DFT results

PtTiO₄(0 1 0) in Cmmm, no. 65 | r²SCAN | vacuum work function 6.41 eV
NaAgF₃ in Pm3̄m, no. 221 | DFT-LDA | near-Fermi-level density of states (DOS, window half-width ≈ 0.4 eV) 0.257 states/eV per atom
Ti3Co4 in I4/mmm | PET-OMat-S (machine-learned potential) | lowest Γ-point phonon frequency excluding acoustic modes (imaginary reported as negative) 96.65 1/cm
C₉H₃I₂NO₂S in C2/c, no. 15 | rVV10 | ΔEf -0.10 eV/atom